Calculated properties

At the ensemble Monte Carlo (on r²SCAN's valleys corrected by HSE06, with an input set by hand) level, GaZnAgSe3 (Cm) (bands: hse06, direction: fastest, kelvin: 300, field: 100, length: 50, height: 0.56) (remark: with an input chosen by hand) shows an average electron transit velocity for the first 50 nm traveled in a 100 kV/cm field of 4.06 10⁷ cm/s and an electron mobility parallel to the electric field (Monte Carlo) of 1500 cm²/(V s).